r2SCAN meta-GGA predicts that a Sn_{Si} center in a-Hf₁₈.₁₈Si₁₈.₁₈O₄₅.₄₅N₁₈.₁₈ (mean over sites, Fermi level at the valence band's top, against grey Sn and Si) (remark: the same calculation in HSE06 failed its lab check in oxides; a learned potential made the glass) has an E_form for charge state +1 of 3.97 eV, an E_form for charge state 0 of 4.15 eV, an E_form for charge state -1 of 6.63 eV and an E_form for charge state -2 of 8.21 eV.

r2SCAN meta-GGA predicts that a Nᵢ center in a-Ta₂₈.₅₇O₇₁.₄₃ (mean over sites, Fermi level at the valence band's top, against N2 molecules) (remark: the same calculation in HSE06 failed its lab check; a learned potential made the glass) has an E_form for charge state +1 of 1.67 eV, an E_form for charge state 0 of 3.32 eV, an E_form for charge state -1 of 5.56 eV, an E_form for charge state -2 of 7.97 eV and an E_form for charge state -3 of 9.69 eV.

r2SCAN meta-GGA predicts that Pt on the In site in non-crystalline InGaZnO4 (Δμ_Pt = 0 (fcc), Δμ_In = 0 (tetragonal), E_F − E_VBM = 0, site average) (remark: the same calculation in HSE06 failed its lab check; a learned potential made the glass) has an E_form for charge state +1 of 2.84 eV, an E_form for charge state 0 of 3.94 eV, an E_form for charge state -1 of 5.56 eV, an E_form for charge state -2 of 8.01 eV and an E_form for charge state -3 of 9.98 eV.